* Ru2NbAl (space group Fm-3m), neutral V_Nb center, Nb-rich conditions: r2SCAN meta-GGA (remark: ends as Ru on Nb's site beside a vacancy of Ru) formation energy 4.74 eV
* Sr2Ag3In4Sn (space group P-4m2), neutral Sr_In center (site 1 of 3), 30-atom supercell, elemental reference states: HSE06 hybrid DFT (remark: doubtful: it includes the strain energy of another functional's geometry) formation energy 0.89 eV
* MgY2HfO6 (space group R3), neutral Y vacancy (site 2 of 2), 40-atom cell, from the pure elements: MACE-MPA-0 (machine-learned potential) formation energy 12.08 eV
* PtPbAsO6 (space group P312), neutral Li interstitial, 27-atom cell, from the pure elements: optB88-vdW (remark: doubtful: it includes the strain energy of another functional's geometry) formation energy -2.94 eV
* La8P3Se5 (space group R-3m), neutral V_Se center (site 2 of 3), 32-atom supercell, elemental reference states: DFT (PBEsol) formation energy 4.75 eV
* CuFe2Ge2 (space group Pmma), neutral Fe_Ge center (6-fold site), 30-atom supercell, elemental reference states: HSE06 hybrid DFT (remark: doubtful: it includes the strain energy of another functional's geometry) formation energy 0.18 eV
* Ca2Rh3PtSn4 (space group P-4m2), neutral V_Rh center (5-fold site), 30-atom supercell, elemental reference states: MACE-MPA-0 (machine-learned potential) (remark: doubtful: it relaxed to a cell whose proportions differ from the given one's by over 8%) formation energy 1.01 eV
* Sc3Ag4Ge2 (space group P31m), neutral N interstitial, 27-atom cell, from the pure elements: r²SCAN+SOC (remark: doubtful: it includes the strain energy of another functional's geometry) formation energy -0.46 eV